Computed values

| formula | symmetry | case | functional | bandwidth W of the frontier d states [eV] | dominant hopping parameter t for the frontier d bands [eV] | on-site energy spread within the frontier d manifold [eV] |
|---|---|---|---|---|---|---|
| Ca₆NbO₈ | Fm-3m | bands: r2scan | r2SCAN | 0.75 | 0.073 | 0.00 |